DFT results

Within AMSET without the carriers' screening of phonons (r²SCAN's bands fitted to HSE06's, with spin-orbit coupling), B2AsP (I-42d) is found to have a p-type Seebeck coefficient S (10¹⁹ cm⁻³, 600 K, AMSET) of 420 μV/K, an intrinsic hole–polar-phonon scattering rate at 600 K of 1.3 per ps, an AMSET p-type PF_best/PF_worst at 600 K and the optimal doping for the best axis of 1.0, a σ (p = 10¹⁹ cm⁻³, 600 K, AMSET) of 256 S/cm and a hole mobility at p = 10¹⁹ cm⁻³ and 600 K (AMSET) of 160 cm²/(V s).